DFT results

Crystal; Space group; Functional; Average volume per atom [Å³/atom]
CCs₂F₂O₃Pb₂Po; P6̄m2, hexagonal; r2SCAN; 23.9
HoOs₂; P6₃/mmc, hexagonal; r2SCAN; 17.6
tantalum diphosphide; C2/m, monoclinic; r2SCAN; 15.9
C₂GaSiZr₄; P6̄m2, hexagonal; PBEsol; 16.2